Calculated properties

According to r2SCAN+rVV10, IrTe$_{3}$ in P2$_{1}$/c, #14 has a conventional cell volume (Z = 12) of 1224 Å³ and a volume per atom of 25.50 Å³.
At the HSE06 level, LaNRhSi in P4/nmm, #129 shows a conventional cell volume (Z = 2) of 130.0 Å³.
According to GGA-PBEsol, Mn$_{2}$NiPt in Cmmm, #65 has a conventional cell volume (Z = 2) of 106.6 Å³.
At the SevenNet-l3i5+D3(BJ) (machine-learned potential) level, InN shows a conventional cell volume of 63.15 Å³ and a number of atoms in the cell of 4.